Calculated properties

DFT-r2SCAN run on La₄Ni₂Cu₅ (space group P2/m) finished: energy above the convex hull = 70 meV per atom, E_coh per atom = 4.19 eV/atom, DOS(EF) = 0.68 per eV per atom, γ_band = 17.7 mJ/(mol K²), density = 7.09 g/cm3
DFT-r2SCAN run on MgRhZn (space group Amm2) finished: energy above the convex hull = 17 meV per atom, E_coh per atom = 3.31 eV/atom, DOS(EF) = 0.24 per eV per atom, γ_band = 1.68 mJ/(mol K²), density = 7.31 g/cm3
DFT-r2SCAN run on Sc₂CuZn (space group P4/mmm) finished: energy above the convex hull = 3 meV per atom, E_coh per atom = 3.69 eV/atom, DOS(EF) = 0.65 per eV per atom, γ_band = 6.16 mJ/(mol K²), density = 5.13 g/cm3
DFT-r2SCAN run on HfCu₁₂ (space group I4/mmm) finished: energy above the convex hull = 65 meV per atom, E_coh per atom = 4.08 eV/atom, DOS(EF) = 0.37 per eV per atom, γ_band = 11.4 mJ/(mol K²), density = 9.68 g/cm3, energy of formation including the spin-orbit interaction = 0.004 eV/atom
DFT-r2SCAN run on Pd8TeSe2 (space group C2/m) finished: energy above the convex hull = 81 meV per atom, E_coh per atom = 3.83 eV/atom, DOS(EF) = 0.54 per eV per atom, γ_band = 14.1 mJ/(mol K²), density = 10.22 g/cm3, energy of formation including the spin-orbit interaction = -0.173 eV/atom
DFT-r2SCAN run on Rh₅CuAl₆ (space group Immm) finished: energy above the convex hull = 35 meV per atom, E_coh per atom = 5.38 eV/atom, DOS(EF) = 0.30 per eV per atom, γ_band = 8.4 mJ/(mol K²), density = 7.75 g/cm3
DFT-r2SCAN run on TaW₃B₄ (space group Pmm2) finished: energy above the convex hull = 11 meV per atom, E_coh per atom = 7.58 eV/atom, DOS(EF) = 0.31 per eV per atom, γ_band = 5.92 mJ/(mol K²), density = 15.26 g/cm3, energy of formation including the spin-orbit interaction = -0.483 eV/atom
DFT-r2SCAN run on Cu₂InAlSeS₃ (space group P1) finished: Cv (T = 50 K) = 56.8 J/(mol K), Cv (T = 100 K) = 109.6 J/(mol K), Cv (T = 200 K) = 162.4 J/(mol K), Cv (T = 298 K) = 180.0 J/(mol K), Cv (T = 600 K) = 194.4 J/(mol K), Cv (T = 1000 K) = 197.6 J/(mol K)
r²SCAN+U run on Zn₂VO₄ (space group C2/m) finished: 50 K vibrational entropy = 11.2 J/(mol K), 100 K vibrational entropy = 37.8 J/(mol K), 200 K vibrational entropy = 95.2 J/(mol K), 298 K vibrational entropy = 144.2 J/(mol K), 600 K vibrational entropy = 249.9 J/(mol K), 1000 K vibrational entropy = 335.3 J/(mol K)
DFT-r2SCAN run on Mg₄IrAg₂ (space group R3̄m) finished: energy above the convex hull = 73 meV per atom, E_coh per atom = 3.02 eV/atom, DOS(EF) = 0.42 per eV per atom, γ_band = 6.86 mJ/(mol K²), density = 6.41 g/cm3, energy of formation including the spin-orbit interaction = -0.200 eV/atom
r²SCAN, quasi-harmonic to first order, at constant pressure, with the electrons' part, if any run on Ti2GaN (space group P63/mmc) finished: CP (r²SCAN, T = 300 K) = 83.2 J/(mol K)
DFT-r2SCAN run on ZrV₂Al₅ (space group I4/mmm) finished: energy above the convex hull = 51 meV per atom, E_coh per atom = 4.52 eV/atom, DOS(EF) = 0.57 per eV per atom, γ_band = 10.80 mJ/(mol K²), density = 4.33 g/cm3
r²SCAN+rVV10 run on La₃Cu₃Bi₄ (space group I4̄3d) finished: 50 K vibrational entropy = 68 J/(mol K), 100 K vibrational entropy = 186 J/(mol K), 200 K vibrational entropy = 341 J/(mol K), 298 K vibrational entropy = 437 J/(mol K), 600 K vibrational entropy = 609 J/(mol K), 1000 K vibrational entropy = 736 J/(mol K)
PET-OMAD-S (machine-learned potential) run on Cu₃NbSe₂Te₂ (space group Cmm2) finished: frequency of the lowest Γ-point optical mode (negative values denote imaginary frequencies) = 63.06 cm-1, average linear thermal expansion coefficient at room temperature = 10.44 10⁻⁶/K, Grüneisen coefficient at a temperature of 300 K = 0.691, Cp at room temperature = 190.96 J/(mol K), S at 298.15 K = 300.40 J/(mol K)
DFT-r2SCAN run on Ca₂AuZn₃Al₄ (space group P4̄m2) finished: energy above the convex hull = 54 meV per atom, E_coh per atom = 3.02 eV/atom, DOS(EF) = 0.35 per eV per atom, γ_band = 8.2 mJ/(mol K²), density = 4.98 g/cm3, energy of formation including the spin-orbit interaction = -0.389 eV/atom
DFT-r2SCAN run on ZnSnF₆ (space group R3̄) finished: Cv (T = 50 K) = 35.2 J/(mol K), Cv (T = 100 K) = 85.6 J/(mol K), Cv (T = 200 K) = 141.6 J/(mol K), Cv (T = 298 K) = 167.2 J/(mol K), Cv (T = 600 K) = 189.6 J/(mol K), Cv (T = 1000 K) = 196.0 J/(mol K)